We ran DFT-r2SCAN on Mo3Be4B4 (molybdenum beryllium boride) in #139 and found that its total magnetic moment per atom is 0.0 μ_B/atom.